Calculated properties

r²SCAN+rVV10 run on RbBiSe2 in R-3m, rhombohedral finished: formation enthalpy = -0.92 eV per atom
r2SCAN run on Ba2Pd3P in Pmm2, orthorhombic finished: formation enthalpy = -0.78 eV per atom
r²SCAN+U run on MgFeNpO6 in P-31c, trigonal finished: formation enthalpy = -2.42 eV per atom
r²SCAN+rVV10 run on PdPtBi6 in R-3, rhombohedral finished: formation enthalpy = -0.10 eV per atom
r2SCAN run on Ba2Ag2ZrSe4S in Cm, monoclinic finished: formation enthalpy = -1.50 eV per atom
r2SCAN run on Ni2InGa2 in P-3m1, trigonal finished: formation enthalpy = -0.29 eV per atom
r2SCAN run on CaNbO4 in P-1, triclinic finished: formation enthalpy = -2.87 eV per atom
r2SCAN run on D019 YMg3 finished: formation enthalpy = -0.09 eV per atom
r2SCAN run on Cd4Te3Se in Pmm2, orthorhombic finished: formation enthalpy = -0.61 eV per atom
r2SCAN run on Cu3AsS3Se in I-42m, random alloy finished: formation enthalpy = -0.26 eV per atom
r²SCAN+rVV10 run on AsN (arsenic mononitride) in C2/m, monoclinic finished: formation enthalpy = 0.00 eV per atom
r2SCAN run on ScW2Ge in P-1 finished: formation enthalpy = -0.40 eV per atom